First-principles data

## CsSr2Br5 [Immm]
r2SCAN+rVV10 results
bulk modulus B: 22 GPa

## Fe2CoSnC [Cmmm]
r²SCAN results
bulk modulus B: 173 GPa

## Al3CrO6 [P2_1/m]
r2SCAN+U results
bulk modulus B: 200 GPa

## La5Ni6In11 [Cmmm]
r²SCAN results
bulk modulus B: 80 GPa